Simulation summary

Task: estimate the r2SCAN result for La6N3S4Cl (Pnma).
Answer: energy above the ground-state hull 62 meV atom⁻¹, atomisation energy per atom 5.86 eV atom⁻¹ and D_calc 5.17 g/cm^3

Q: What does r2SCAN+rVV10 give for Fm-3m LiBr(110) on F-43m ThNiSn(110)?
A: The work of separation is 0.654 J/m^2, the shortest film–substrate distance is 2.55 angstrom and the interfacial dipole shift is -0.571 eV.

Task: estimate the r2SCAN+D3(BJ) result for Au2 Cu1 P1 S4 (I-4, #82).
Answer: lowest ω_opt(Γ) (< 0 if imaginary) -32.99 1/cm

Task: estimate the r2SCAN result for a self-trapped electron in novgorodovaite (Ca2(C2O4)Cl2·2H2O) (remark: the carrier may be free).
Answer: self-trapping energy EST 1.14 eV, depth of the level below the bottom of the conduction band 2.39 eV and energy cost of the lattice distortion 1.25 eV

Task: estimate the r2SCAN result for Co1 Ru1 (Pmma, #51) (at 600 K).
Answer: median mean free path of heat carriers 8.0 nm, median heat-carrier speed 2.2 km s⁻¹ and median heat-carrier lifetime 4.1 ps

Q: What does r2SCAN+U give for O4 Pa1 Pu1 (R-3m, #166)?
A: The per-atom electron population of the occupied Pu(5f) states is 5.2, the occupied Pu 5f band centre relative to the VBM is -0.75 eV, the per-atom electron population of the occupied O(2p) states is 4.6 and the occupied O 2p band centre relative to the VBM is -4.47 eV.

Q: What does r2SCAN give for the (211) facet of Fe7 Pt1 (Im-3m, #229) (outermost layer half a layer of Fe, subsurface Fe3Pt)?
A: The perpendicular relaxation of the outermost iron atoms away from the slab's central plane is -0.16 angstrom.

Q: What does r2SCAN give for Au1 Mn3 Pt4 (Pmmm, #47)?
A: The Mn-3d N(EF) per eV per Mn atom is 0.089, the Pt-5d N(EF) per eV per Pt atom is 0.23 and the Au-5d N(EF) per eV per Au atom is 0.11.

Q: What does PET-OMat-S+D3(BJ) (machine-learned potential) give for Li2ZnSiS4 (Pmn21)?
A: The lowest ω_opt(Γ) (< 0 if imaginary) is 69.33 1/cm.

Task: estimate the r2SCAN+rVV10 result for Ge1 La1 S1 Y1 (R3m, #160).
Answer: principal EFG component Vzz at the Ge site -0.25 ×10²¹ V/m², (Vxx − Vyy)/Vzz at the Ge site 0.00, magnitude of the Ge quadrupole coupling constant 1.17 MHz, highest ν_NQR(Ge) 0.195 MHz, principal EFG component Vzz at the S site -1.87 ×10²¹ V/m² and (Vxx − Vyy)/Vzz at the S site 0.00

Q: What does MACE-MPA-0+D3(BJ) (machine-learned potential) give for Ge1 S2 Se6 Sn3 (P3m1, #156) (+0.8% biaxial strain in the (0001) plane) (remark: without LO-TO splitting)?
A: The top zone-centre optical mode is 306 1/cm.

Q: What does r2SCAN+rVV10 give for Ag5 Te3 (I4/mcm, #140)?
A: The D(EF) is 0.15 per eV per atom.

Task: estimate the r2SCAN and r2SCAN+rVV10 result for Ge1 O6 Pd2 (C2/m, #12).
Answer: high-frequency relative permittivity 6.88, ionic dielectric constant 4.35, refraction index 2.62, birefringence 1.083, sub-bandgap reflectance 0.201 and αe 15.9 Å³ per formula unit

Q: What does r2SCAN+U+rVV10 shifted to the HSE06 gap give for Bi1 Cs1 I6 V1 (P312, #149)?
A: The E_onset (direct absorption, α = 1/μm) is 3.13 eV, the calculated onset energy in excess of the band gap Eg is 0.10 eV, the E_onset (direct absorption, α = 10/μm) is 3.36 eV, the direct contribution to the absorption coefficient at 589 nm is 0.00 per μm and the ideal PCE at 0.5 μm absorber thickness (direct transitions only) is 3.1 %.

Task: estimate the r2SCAN result for Ba2Si3O8 (P21/c) (at 600 K).
Answer: lattice contribution to the thermal conductivity parallel to a 1.0 W m-1 K-1, LTC along the b-axis 1.6 W m-1 K-1 and κL,c 0.90 W m-1 K-1

Q: What does r2SCAN+U give for dittmarite-type KNiPO4·H2O?
A: The effective mass of holes in the c direction is 6.4 m0 and the m*h,a is 46 m0.

Task: estimate the HSE06 result for a nearest-neighbor F_O–F_O pair in bromellite (BeO).
Answer: pairing energy for (F_O–F_O) (q = +2) from F_O (q = +1) + F_O (q = +1) (energy released on pairing) -0.72 eV, pairing energy for (F_O–F_O) (q = 0) from F_O (q = -1) + F_O (q = +1) (energy released on pairing) 1.43 eV and pairing energy for (F_O–F_O) (q = -2) from F_O (q = -1) + F_O (q = -1) (energy released on pairing) 0.60 eV

Task: estimate the r2SCAN+rVV10 result for Ba1 I1 N1 Sr1 (R-3m, #166).
Answer: principal EFG component Vzz at the Ba site -1.67 ×10²¹ V/m², (Vxx − Vyy)/Vzz at the Ba site 0.00, magnitude of the Ba quadrupole coupling constant 9.51 MHz, highest ν_NQR(Ba) 4.75 MHz, principal EFG component Vzz at the Sr site 4.44 ×10²¹ V/m² and (Vxx − Vyy)/Vzz at the Sr site 0.00

Task: estimate the PET-MAD-S 1.6 (machine-learned potential) result for C2 In1 K1 O6 (R-3, #148) (-0.8% biaxial strain in the (0001) plane).
Answer: elastic strain energy 0.574 meV atom⁻¹ and half-trace of the in-plane stress tensor (compression negative) -0.884 GPa

Task: estimate the r2SCAN result for amorphous (Al0.8Sc0.12La0.08)2O3 (remark: a learned potential made the glass).
Answer: static dielectric constant 10.949

Q: What does r2SCAN give for Hf1 Pd3 (Pm-3m, #221) (remark: metallic, and in good metals electrons carry most of the heat)?
A: The electronic thermal conductivity κe at 300 K estimated using the Wiedemann-Franz law is 54 W m-1 K-1, the K/μ is 2.16, the longitudinal wave velocity is 4.93 km s⁻¹, the S-wave velocity VS is 2.64 km s⁻¹, the average elastic wave velocity vm is 2.94 km s⁻¹, the characteristic Debye temperature Θ is 349 K and the minimum phonon thermal conductivity is 0.90 W m-1 K-1.

Q: What does r2SCAN give for In1 Zn5 (C2/m, #12)?
A: The position of the reflectivity dip is 670 nm and the minimum reflectance of the dip is 74 %.

Task: estimate the r2SCAN + SOC result for Au2 F8 Pt1 (P-1, #2).
Answer: valence-band spin splitting 0.00 meV, valence-band spin-splitting strength αv 0.00 eV Å, spin splitting of the conduction band 0.00 meV and CB spin-splitting coefficient α 0.00 eV Å

Q: What does r2SCAN+rVV10 give for Mn1 Po3 Th1 (Cmcm, #63)?
A: The B0 is 53 GPa.

Task: estimate the r2SCAN+rVV10 result for K6 Sb3 Tl2 (C2/c, #15).
Answer: mean Bader effective charge QB of K 0.73 e, mean Bader effective charge QB of Tl -0.10 e and mean Bader effective charge QB of Sb -1.39 e

Task: estimate the PBEsol result for Ag3 Ca2 (P-3m1, #164).
Answer: out-of-plane (c-axis) ρλ product 14.97 10⁻¹⁶ Ω m²

Task: estimate the r2SCAN result for beta-BiF3.
Answer: B0 67 GPa

Task: estimate the r2SCAN+rVV10 result for P-3m1 PtSe2(0001) on Pmn21 Ag3AsS4(010) (remark: this method failed a lab check: work of separation).
Answer: work of separation 0.398 J/m^2

Task: estimate the r2SCAN result for the (111) facet of monoclinic AlNbO4 (outermost layer O, subsurface NbO and Al).
Answer: perpendicular relaxation of the outermost oxygen atoms away from the slab's central plane -0.12 angstrom

Q: What does HSE06+D3(BJ) give for VZrPt2S8 (P3m1) (at 1 GPa)?
A: The calculated energy gap is 0.00 eV.

Q: What does r2SCAN give for As1 Ba1 Bi1 Pd2 (P21/m, #11)?
A: The D(EF) is 0.50 per eV per atom.

Task: estimate the r2SCAN+rVV10 result for the point defect Bi_Te in Ge4 S2 Se1 Te1 (Cc, #9) (1 in 4).
Answer: unit-cell parameter a 7.634 angstrom, length of lattice vector b 22.52 angstrom, cell length c 5.897 angstrom, average distance from the dopant site to its 3 nearest neighbors 2.824 angstrom and relative change in volume per atom 0.472 %